First-principles data

Calculations on orthorhombic CuAsSe2 (Pna2_1) with r²SCAN yield a ΔE(VB1–VB2) of 0.00 eV.

With r2SCAN+U, we obtain for monoclinic Na3Li2Cu3Ti4O12 (C2/m) (remark: without LO-TO splitting) a highest phonon wavenumber at q = 0 (without LO–TO splitting) of 746 cm^-1.

With HLE17, we obtain for rhombohedral Ti2InN (R3m) an average DOS within approximately ±0.2 eV of the Fermi level of 0.671 states/eV per atom and an average band velocity magnitude at EF of 2.182 10⁵ m/s.

With r2SCAN+U, we obtain for triclinic CuCo2(PO4)2 (P-1) (at 300 K) a lattice contribution to the thermal conductivity along a within one grain of size 100 nm of 6.5 W/mK, a lattice thermal conductivity along the b axis within a single 100 nm grain of 5.8 W/mK and a κL along c in a single 100 nm grain of 5.2 W/mK.

Calculations on rhombohedral Sr3CaCoO6 (R-3c) with r2SCAN+U yield a ratio of bulk modulus to shear modulus of 1.68, a longitudinal acoustic velocity of 6.34 km s⁻¹, a sound velocity vT (shear mode) of 3.65 km s⁻¹, an average sound velocity of 4.05 km s⁻¹, a T_Debye of 505 K and a κL,min of 1.3 W/mK.

Calculations on α-GeSe (Pnma) (-1% uniaxial strain along [010]) with rVV10 yield a lowest ω_opt(Γ) (< 0 if imaginary) of 24.23 cm^-1.

With r²SCAN, we obtain for tetragonal SrIrSn2Ge (I4mm) a reflectance dip wavelength of 500 nm and a reflectance R(λ_dip) of 49 %.

With r2SCAN and r2SCAN+rVV10, we obtain for monoclinic Y3NTe3 (P2_1/c) an ε_inf of 8.32, an ε0 − ε∞ of 9.93, an index of refraction of 2.88, an optical birefringence of 0.162, a normal-incidence reflectance below the band gap of 0.235 and an electronic polarizability of 33.3 Å³ per formula unit.